Computed values

Crystal; Space group; Theory; Molar heat capacity at constant volume at 298 K (harmonic, r²SCAN) [J/(mol K)]
delafossite copper scandium oxide (CuScO2); R-3m, no. 166; r2SCAN, harmonic, at constant volume; 78.0
PtCs; P63/mmc, no. 194; r2SCAN, harmonic, at constant volume; 49.2
MgHgTeSe; R3m; r2SCAN+rVV10, harmonic, at constant volume; 95.6
Sc3GeN2; P-3m1; r2SCAN, harmonic, at constant volume; 121.2